Compound	Space group	Functional	Result
tetragonal potassium azide	-	r2SCAN	first moment of the normalized potassium partial phonon density of states 119 cm-1; first moment of the normalized nitrogen partial phonon density of states 617 cm-1
ordered Mg0.5Hg0.5SiP2	No. 82	r2SCAN	first moment of the normalized magnesium partial phonon density of states 250 cm-1; first moment of the normalized mercury partial phonon density of states 63 cm-1; first moment of the normalized silicon partial phonon density of states 350 cm-1; first moment of the normalized phosphorus partial phonon density of states 299 cm-1
Cu2FeInSe4	I-42m	r2SCAN	first moment of the normalized copper partial phonon density of states 122 cm-1; first moment of the normalized iron partial phonon density of states 188 cm-1; first moment of the normalized indium partial phonon density of states 118 cm-1; first moment of the normalized selenium partial phonon density of states 154 cm-1
GeV4Se4S4	No. 216	r2SCAN	first moment of the normalized germanium partial phonon density of states 197 cm-1; first moment of the normalized vanadium partial phonon density of states 224 cm-1; first moment of the normalized selenium partial phonon density of states 156 cm-1; first moment of the normalized sulfur partial phonon density of states 266 cm-1
CaRuO3	Cmcm	r2SCAN	first moment of the normalized calcium partial phonon density of states 224 cm-1; first moment of the normalized ruthenium partial phonon density of states 248 cm-1; first moment of the normalized oxygen partial phonon density of states 436 cm-1
Mn3CaCl8	No. 166	r2SCAN+U+rVV10	first moment of the normalized calcium partial phonon density of states 195 cm-1; first moment of the normalized manganese partial phonon density of states 145 cm-1; first moment of the normalized chlorine partial phonon density of states 172 cm-1
SnZnCu2Te3Se	No. 8	r2SCAN+rVV10	phonon band center 128 cm-1; Debye characteristic temperature from the first moment of the phonon spectrum 245 K; width of the largest phonon bandgap 0 cm-1; phonon zero-point energy EZP 23.7 meV atom⁻¹; specific heat at constant volume at 298 K 0.249 J g⁻¹ K⁻¹
rubidium hexafluorohafnate(IV)	No. 164	r2SCAN	first moment of the normalized rubidium partial phonon density of states 77 cm-1; first moment of the normalized hafnium partial phonon density of states 156 cm-1; first moment of the normalized fluorine partial phonon density of states 264 cm-1
LiSmEu2O4	Pnma	r2SCAN	phonon band center 270 cm-1; Debye characteristic temperature from the first moment of the phonon spectrum 518 K; width of the largest phonon bandgap 83 cm-1; phonon zero-point energy EZP 50.2 meV atom⁻¹; specific heat at constant volume at 298 K 0.322 J g⁻¹ K⁻¹
CdTl2Br4	No. 55	r2SCAN+rVV10	first moment of the normalized thallium partial phonon density of states 41 cm-1; first moment of the normalized cadmium partial phonon density of states 90 cm-1; first moment of the normalized bromine partial phonon density of states 92 cm-1
zinc orthosilicate-III	-	r2SCAN	first moment of the normalized zinc partial phonon density of states 188 cm-1; first moment of the normalized silicon partial phonon density of states 588 cm-1; first moment of the normalized oxygen partial phonon density of states 504 cm-1
Yb2Sn	P63/mmc	r2SCAN	first moment of the normalized ytterbium partial phonon density of states 74 cm-1; first moment of the normalized tin partial phonon density of states 102 cm-1
Gd2Sn2O7	Fd-3m	r2SCAN	first moment of the normalized gadolinium partial phonon density of states 123 cm-1; first moment of the normalized tin partial phonon density of states 220 cm-1; first moment of the normalized oxygen partial phonon density of states 432 cm-1
Zr2Ag3F14	No. 2	r2SCAN	first moment of the normalized silver partial phonon density of states 151 cm-1; first moment of the normalized zirconium partial phonon density of states 243 cm-1; first moment of the normalized fluorine partial phonon density of states 272 cm-1
SnHfSr2O6	No. 14	r2SCAN	first moment of the normalized strontium partial phonon density of states 131 cm-1; first moment of the normalized hafnium partial phonon density of states 170 cm-1; first moment of the normalized tin partial phonon density of states 226 cm-1; first moment of the normalized oxygen partial phonon density of states 404 cm-1
IrZnTeO6	No. 163	r2SCAN	phonon band center 374 cm-1; Debye characteristic temperature from the first moment of the phonon spectrum 718 K; width of the largest phonon bandgap 50 cm-1; phonon zero-point energy EZP 69.6 meV atom⁻¹; specific heat at constant volume at 298 K 0.348 J g⁻¹ K⁻¹
Li4SeO5	C2/c	r2SCAN	first moment of the normalized lithium partial phonon density of states 412 cm-1; first moment of the normalized selenium partial phonon density of states 335 cm-1; first moment of the normalized oxygen partial phonon density of states 461 cm-1
pyrite iridium(IV) oxide	-	r2SCAN	phonon band center 434 cm-1; Debye characteristic temperature from the first moment of the phonon spectrum 832 K; width of the largest phonon bandgap 110 cm-1; phonon zero-point energy EZP 80.7 meV atom⁻¹; specific heat at constant volume at 298 K 0.230 J g⁻¹ K⁻¹
Al3Fe3Mn2	No. 71	r2SCAN	first moment of the normalized manganese partial phonon density of states 201 cm-1; first moment of the normalized iron partial phonon density of states 196 cm-1; first moment of the normalized aluminum partial phonon density of states 291 cm-1
HfMg6O8	No. 225	r2SCAN	first moment of the normalized magnesium partial phonon density of states 314 cm-1; first moment of the normalized hafnium partial phonon density of states 175 cm-1; first moment of the normalized oxygen partial phonon density of states 437 cm-1
InAgGeS4	No. 82	r2SCAN+rVV10	first moment of the normalized silver partial phonon density of states 72 cm-1; first moment of the normalized indium partial phonon density of states 123 cm-1; first moment of the normalized germanium partial phonon density of states 207 cm-1; first moment of the normalized sulfur partial phonon density of states 253 cm-1
C7H7ClCoN2O4	No. 15	r2SCAN+rVV10	first moment of the normalized cobalt partial phonon density of states 182 cm-1; first moment of the normalized carbon partial phonon density of states 896 cm-1; first moment of the normalized oxygen partial phonon density of states 507 cm-1; first moment of the normalized nitrogen partial phonon density of states 866 cm-1; first moment of the normalized hydrogen partial phonon density of states 1679 cm-1; first moment of the normalized chlorine partial phonon density of states 124 cm-1
NiRhAsO6	P-31c	r2SCAN+U	phonon band center 405 cm-1; Debye characteristic temperature from the first moment of the phonon spectrum 777 K; width of the largest phonon bandgap 46 cm-1; phonon zero-point energy EZP 75.3 meV atom⁻¹; specific heat at constant volume at 298 K 0.486 J g⁻¹ K⁻¹
ordered Sr0.25Ca0.75O	No. 221	r2SCAN	first moment of the normalized strontium partial phonon density of states 176 cm-1; first moment of the normalized calcium partial phonon density of states 218 cm-1; first moment of the normalized oxygen partial phonon density of states 327 cm-1